First-principles data

HSE06 with spin–orbit coupling gives holes in NaBaSbS3 (space group P21/c) a highest power factor over relaxation time (300 K) of 4.7 ×10¹⁰ W/(m K² s), a highest power factor over relaxation time (600 K) of 10 ×10¹⁰ W/(m K² s) and a highest power factor over relaxation time (900 K) of 13 ×10¹⁰ W/(m K² s).
HSE06 with spin–orbit coupling gives electrons as charge carriers in hafnium niobium oxide HfNb₃O₆ (space group R-3, No. 148) a highest power factor over relaxation time (300 K) of 11 ×10¹⁰ W/(m K² s), a highest power factor over relaxation time (600 K) of 10 ×10¹⁰ W/(m K² s) and a highest power factor over relaxation time (900 K) of 8.3 ×10¹⁰ W/(m K² s).
r²SCAN with spin–orbit coupling predicts that electrons as charge carriers in strontium lanthanum tantalum oxide Sr₂LaTaO₆ (space group P2₁/c, No. 14) has a highest power factor over relaxation time (300 K) of 14 ×10¹⁰ W/(m K² s), a highest power factor over relaxation time (600 K) of 33 ×10¹⁰ W/(m K² s) and a highest power factor over relaxation time (900 K) of 46 ×10¹⁰ W/(m K² s).
r²SCAN with spin–orbit coupling predicts that valence-band holes in BaBiO₂(NO₃) (space group Cm, No. 8) has a highest power factor over relaxation time (300 K) of 6.2 ×10¹⁰ W/(m K² s), a highest power factor over relaxation time (600 K) of 13 ×10¹⁰ W/(m K² s) and a highest power factor over relaxation time (900 K) of 18 ×10¹⁰ W/(m K² s).
HSE06 with spin–orbit coupling gives electrons in BaSi2B2O8 (space group Pnma) a highest power factor over relaxation time (300 K) of 3.0 ×10¹⁰ W/(m K² s), a highest power factor over relaxation time (600 K) of 8.1 ×10¹⁰ W/(m K² s) and a highest power factor over relaxation time (900 K) of 14 ×10¹⁰ W/(m K² s).
HSE06 with spin–orbit coupling gives holes in TlPt2S3 (space group P-3m1) a highest power factor over relaxation time (300 K) of 20 ×10¹⁰ W/(m K² s), a highest power factor over relaxation time (600 K) of 44 ×10¹⁰ W/(m K² s) and a highest power factor over relaxation time (900 K) of 51 ×10¹⁰ W/(m K² s).
r²SCAN with spin–orbit coupling gives valence-band holes in potassium tetrafluoroargentate (space group I4/mcm, No. 140) (remark: The holes are so heavy that they may hop rather than move in bands, which the calculation assumes) a highest power factor over relaxation time (300 K) of 15 ×10¹⁰ W/(m K² s), a highest power factor over relaxation time (600 K) of 19 ×10¹⁰ W/(m K² s) and a highest power factor over relaxation time (900 K) of 17 ×10¹⁰ W/(m K² s).
HSE06 with spin–orbit coupling predicts that valence-band holes in strontium bismuth oxide Sr₄Bi₂O (space group I4mm, No. 107) has a highest power factor over relaxation time (300 K) of 4.7 ×10¹⁰ W/(m K² s), a highest power factor over relaxation time (600 K) of 13 ×10¹⁰ W/(m K² s) and a highest power factor over relaxation time (900 K) of 20 ×10¹⁰ W/(m K² s).
r²SCAN with spin–orbit coupling predicts that electrons as charge carriers in monoclinic SrBiO₃ (remark: The undoped crystal's own electrons and holes change the coefficient by 10 μV/K or more up to 10¹⁸ per cm³ at 600 K and up to 10¹⁹ at 900 K, and the second set's often at heavier doping and lower temperature too. Those values hang on the gap, and on giving electrons and holes the same relaxation time. r2SCAN usually makes a gap too narrow. HSE06 gives these bands a gap of 1.06 eV) has a highest power factor over relaxation time (with a coefficient of at least 100 microvolt per K, 300 K) of 3.2 ×10¹⁰ W/(m K² s) and a highest power factor over relaxation time (with a coefficient of at least 100 microvolt per K, 600 K) of 20 ×10¹⁰ W/(m K² s).
HSE06 with spin–orbit coupling predicts that electrons as charge carriers in bismuth zinc oxide Bi₂ZnO₄ (space group C2/m, No. 12) has a highest power factor over relaxation time (300 K) of 5.3 ×10¹⁰ W/(m K² s), a highest power factor over relaxation time (600 K) of 15 ×10¹⁰ W/(m K² s) and a highest power factor over relaxation time (900 K) of 27 ×10¹⁰ W/(m K² s).
HSE06 with spin–orbit coupling predicts that electrons as charge carriers in MgAl₂Te₂Se₂ (space group C2, No. 5) has a highest power factor over relaxation time (300 K) of 5.3 ×10¹⁰ W/(m K² s), a highest power factor over relaxation time (600 K) of 20 ×10¹⁰ W/(m K² s) and a highest power factor over relaxation time (900 K) of 41 ×10¹⁰ W/(m K² s).
HSE06 with spin–orbit coupling predicts that electrons in CsPO2F2 (space group Pnma) has a highest power factor over relaxation time (900 K) of 15 ×10¹⁰ W/(m K² s).
HSE06 with spin–orbit coupling predicts that electrons as charge carriers in Zn₂SiS₄ (space group I-42m, No. 121) has a highest power factor over relaxation time (300 K) of 10 ×10¹⁰ W/(m K² s), a highest power factor over relaxation time (600 K) of 35 ×10¹⁰ W/(m K² s) and a highest power factor over relaxation time (900 K) of 62 ×10¹⁰ W/(m K² s).
r²SCAN with spin–orbit coupling predicts that electrons as charge carriers in Ba(SCN)Cl (space group P2₁/m, No. 11) has a highest power factor over relaxation time (300 K) of 11 ×10¹⁰ W/(m K² s).
r²SCAN with spin–orbit coupling gives electrons as charge carriers in barium zirconium tungsten oxide BaZrWO₆ (space group P-31c, No. 163) a highest power factor over relaxation time (300 K) of 9.2 ×10¹⁰ W/(m K² s), a highest power factor over relaxation time (600 K) of 8.9 ×10¹⁰ W/(m K² s) and a highest power factor over relaxation time (900 K) of 8.3 ×10¹⁰ W/(m K² s).
HSE06 with spin–orbit coupling predicts that electrons as charge carriers in antifluorite dilithium telluride has a highest power factor over relaxation time (300 K) of 7.9 ×10¹⁰ W/(m K² s), a highest power factor over relaxation time (600 K) of 22 ×10¹⁰ W/(m K² s) and a highest power factor over relaxation time (900 K) of 39 ×10¹⁰ W/(m K² s).